First-principles data

According to r2SCAN+rVV10, C$_{6}$H$_{9}$ClINO (space group P2$_{1}$/c, monoclinic) has an energy above hull of 158 meV/atom, a cohesive energy of 4.38 eV/atom, a density of 2.12 g/cm³ and a formation energy with spin-orbit coupling of -0.289 eV/atom. At the r2SCAN+rVV10 shifted to the HSE06 gap level, C$_{3}$H$_{10}$NBr (space group P2$_{1}$/m, monoclinic) shows a refractive index at 589 nm (at 33° from c) of 1.65, a refractive index at 589 nm (along b) of 1.65 and a refractive index at 589 nm (at 47° from a) of 1.69. At the hybrid DFT (HSE06) level, the cadmium zinc fluoride Cd$_{3}$ZnF$_{8}$ (space group Pm$\bar{3}$m, cubic) shows a calculated band gap of 5.24 eV. At the DFT (r2SCAN) level, Zr2TiInN (space group P4/mmm) shows a plasma frequency of 1.89 eV, a rms Fermi velocity of 2.64 ×10⁵ m/s, a resistivity times mean free path of 38.8 ×10⁻¹⁶ Ω m², a lowest plasma frequency of 1.60 eV, a highest plasma frequency of 2.02 eV and a resistivity times mean free path along best axis of 36.0 ×10⁻¹⁶ Ω m². According to DFT (r2SCAN), the magnesium titanium oxide Mg$_{3}$Ti$_{2}$O$_{7}$ (space group Cmc2$_{1}$, orthorhombic) has a largest longitudinal e of 3.81 C/m², a largest longitudinal d of 24.6 pC/N, a largest shear d of 55.6 pC/N, a size of hydrostatic d of 7.9 pC/N, a largest longitudinal g of 46.5 mV m/N and a largest thickness coupling k2 of 11.9 %. At the hybrid DFT (HSE06) level, Fe3NiAs8 (space group P2/m) shows a calculated band gap of 0.00 eV. According to DFT (r2SCAN), CuAl$_{3}$As$_{2}$Se$_{2}$ (space group P$\bar{4}$m2, tetragonal) (300 K) has a lattice thermal conductivity within one 100 nm grain (a) of 6.5 W/(m K), a lattice thermal conductivity within one 100 nm grain (b) of 6.5 W/(m K) and a lattice thermal conductivity within one 100 nm grain (c) of 1.9 W/(m K). According to DFT (PBEsol), Pd$_{4}$Pt$_{3}$ intermetallic (space group Imm2, orthorhombic) has a density of states within about 0.2 eV of the Fermi level of 1.937 states/eV per atom. At the DFT (r2SCAN) level, β-silicon nitride (300 K) shows a cubic forces at classical thermal displacements percent of harmonic of 11, a four phonon percent of heat carrying phonons scattering of 2 and a tunnelling percent of conductivity of 0.00. At the DFT (r2SCAN) level, YPd$_{2}$ intermetallic (space group P6/mmm, hexagonal) shows a reflectance (450 nm) of 55 %, a reflectance (550 nm) of 55 %, a reflectance (633 nm) of 53 % and a reflectance (650 nm) of 52 %. According to DFT (r2SCAN), NiCo$_{2}$Cu$_{2}$Al intermetallic (space group Imm2, orthorhombic) has a density of 7.917 g/cm³, a mean distance to the nearest neighbour of 2.356 Å, a lattice constant a of 4.061 Å, a lattice constant b of 4.828 Å, a lattice constant c of 7.075 Å and a mean distance from the Ni site to its 11 nearest neighbours of 2.510 Å. At the MS-PBEl level, ZrAu$_{2}$Ga intermetallic (space group Fm$\bar{3}$m, cubic) shows a volume of 18.0 Å³/atom. According to mBEEF, NbW$_{2}$Mo$_{3}$Co$_{7}$ intermetallic (space group R3m, rhombohedral) has a net magnetic moment of 0.75 μB/atom. According to DFT (r2SCAN), the iron platinum germanide Fe$_{5}$Pt$_{6}$Ge (space group Immm, orthorhombic) has a field gradient Vzz (Ge) of 1.42 ×10²¹ V/m², a field gradient's asymmetry (Ge) of 0.55, a quadrupole coupling size (Ge) of 6.75 MHz and a highest NQR line (Ge) of 1.10 MHz. At the DFT (r2SCAN) level, Bi$_{2}$(SeO$_{4}$)(TeO$_{3}$)$_{2}$ (space group C2/c, monoclinic) shows a bulk over shear modulus of 1.69, a longitudinal sound speed of 3.16 km/s, a transverse sound speed of 1.82 km/s, a mean sound speed of 2.02 km/s, a Debye temperature of 241 K and a minimum lattice thermal conductivity of 0.61 W/(m K). At the DFT (r2SCAN) level, the (110) surface of Fe5Pt4Pd (space group P2/m) (9.2 Å film) (remark: doubtful: the cells may differ in a second way, such as a distortion that only some of them made, so their differences needn't come from the stated change) shows a work function of 4.53 eV. At the DFT (r2SCAN) level, the cobalt ruthenium sulfide Co$_{3}$RuS$_{8}$ (space group R$\bar{3}$, rhombohedral) shows a formation energy of -0.51 eV/atom. According to DFT (r2SCAN), the tantalum nickel phosphide TaNi$_{7}$P$_{2}$ (space group I4/mmm, tetragonal) has a reflectance (450 nm) of 51 %, a reflectance (550 nm) of 56 %, a reflectance (633 nm) of 61 % and a reflectance (650 nm) of 61 %. At the DFT (r2SCAN) level, Fe$_{6}$CoNi intermetallic (space group R$\bar{3}$m, rhombohedral) shows a mean Bader basin volume (Fe) of 11.3 Å³, a mean Bader basin volume (Co) of 11.9 Å³ and a mean Bader basin volume (Ni) of 12.3 Å³. According to r2SCAN+SOC, Ca3P4 (space group Fdd2) (remark: The undoped crystal's own electrons and holes change the coefficient by 10 μV/K or more up to 10¹⁹ per cm³ at 900 K, and the second set's often at heavier doping and lower temperature too. Those values hang on the gap, and on giving electrons and holes the same relaxation time. r2SCAN usually makes a gap too narrow. HSE06 gives these bands a gap of 1.47 eV) has a undoped Seebeck coefficient (a, 600 K) of -220 μV/K, a undoped Seebeck coefficient (b, 600 K) of -725 μV/K, a undoped Seebeck coefficient (b, 900 K) of -521 μV/K, a undoped Seebeck coefficient (c, 600 K) of -436 μV/K and a undoped Seebeck coefficient (c, 900 K) of -315 μV/K. According to rev-vdW-DF2, the tin platinum sulfide SnPt$_{3}$S$_{8}$ (space group C2/m, monoclinic) (keeping the SnPt$_{3}$Se$_{8}$ lattice) (remark: doubtful: it relaxed to a cell whose proportions differ from the given one's by over 8%) has a calculated smallest direct gap of 0.926 eV. At the DFT (r2SCAN) level, Cs$_{2}$In$_{2}$(Te$_{4}$O$_{10}$)(TeO$_{3}$)$_{2}$ (space group P$\bar{1}$, triclinic) shows an electron Frohlich coupling of 7.37, a hole Frohlich coupling of 6.36 and a mean longitudinal polar phonon of 39 meV. At the r2SCAN+D3(BJ)-ATM+SOC level, a sheet of In2SeS (space group P63mc) (2 layers) shows a cleavage energy of 0.22 J/m2. According to DFT (r2SCAN), Ba2Sr3CaMg2Si4O16 (space group Pm) has a volume of 12.9 Å³/atom. According to hybrid DFT (HSE06), C10H16Cl3N5Os (space group C2/c) has a calculated band gap of 3.26 eV. At the PET-OMat-S (machine-learned potential) level, NbRh4Al (space group F-43m) (on the lattice of NbCo4Al) shows a bulk modulus of 607 GPa. According to DFT (r2SCAN), Pd$_{7}$Pt$_{5}$ intermetallic (space group C2/m, monoclinic) has a nearest neighbours (Pt–Pt) of 2.68 Å, a nearest neighbours (Pd–Pd) of 2.70 Å and a nearest neighbours (Pd–Pt) of 2.70 Å. According to DFT (r2SCAN), ScMoGe (space group Pnma) has a bulk modulus of 143 GPa. According to r2SCAN with HSE06 band edges, O on P's site in LiBeP (space group P4/nmm) (in the growth that favours it most) has a formation energy with Fermi level in mid gap of 2.04 eV. According to DFT-LDA, the (001) surface plane of MnGaSn intermetallic (space group I4/mmm, tetragonal) (d$_{slab}$ = 18.3 Å) (remark: doubtful: it includes the strain energy of another functional's geometry) has a surface energy of 1.10 J/m2. According to DFT (r2SCAN), YBiSn2O7 (space group Imma) (remark: has imaginary modes) has a most imaginary phonon frequency of -58 cm-1 and a highest phonon frequency of 755 cm-1. At the hybrid DFT (HSE06) level, Na$_{2}$SnAs$_{2}$Se$_{6}$ (space group P$\bar{3}$, trigonal) shows a calculated band gap of 0.98 eV.